DFT results

orthorhombic Ga₄BiAs₃ (gallium bismuth arsenide) (Amm2), (011) surface, outermost layer half a layer of Ga, subsurface Ga and 2 As and, on the other side, outermost layer half a layer of Ga, subsurface BiAs by r2SCAN+rVV10 => average surface formation energy 0.81 J/m^2, directionally averaged mean tensile surface stress f 1.2 N/m
triclinic C₁₆H₁₁N₃ (P1̄) by r2SCAN+rVV10 => conduction-band effective mass 6.70 mₑ
monoclinic Mg₄SiS₆ (Cc) by r2SCAN meta-GGA (remark: signs depend on the cell's orientation) => EO coefficient r23 -0.75 pm/V, EO coefficient r31 -0.45 pm/V, EO coefficient r53 -0.36 pm/V, EO coefficient r13 -0.28 pm/V, EO coefficient r33 -0.25 pm/V, EO coefficient r21 0.22 pm/V
VIr₃/c-BN(001) interface by r2SCAN meta-GGA => specific interface energy γi 4.22 J/m^2
V3MoCr2 (P4/mmm) by r2SCAN meta-GGA => modulus of rigidity 67.3 GPa, modulus of elasticity in tension 176 GPa, Poisson's ratio σ 0.31, crystallographic density Dx 7.35 g/cm^3, hydrostatic bulk modulus 153 GPa, universal anisotropy index A^U 1.0
α-aluminium oxide (R3̄c), N_O–V_Al center by HSE06 hybrid DFT (remark: N_O–v_Al(-4) may not be converged; N_O–v_Al can rearrange into a lower defect; v_Al can rearrange into a lower defect) => pair binding energy for Fermi level at the conduction band minimum (isolated defects minus complex) -1.21 eV
β-anhydrous magnesium chloride, electron transport by r2SCAN + SOC => Seebeck coefficient at 300 K and a carrier concentration of 1e+18 cm⁻³ -371 uV/K, Seebeck coefficient at 300 K and a carrier concentration of 1e+19 cm⁻³ -183 uV/K, Seebeck coefficient at 300 K and a carrier concentration of 1e+20 cm⁻³ -54 uV/K
monoclinic BaSb₂O₄ (C2/m) by r2SCAN+rVV10 => mean atoms-in-molecules (AIM) charge on Ba 1.62 e, mean atoms-in-molecules (AIM) charge on Sb 1.86 e, mean atoms-in-molecules (AIM) charge on O -1.33 e